At the HSE06 level, NdScO4 (space group Cm) (remark: doubtful: it includes the strain energy of another functional's geometry) shows a ΔE_mix vs. C2/m ScO2 and C2/m NdO2 of 82.42 meV/atom.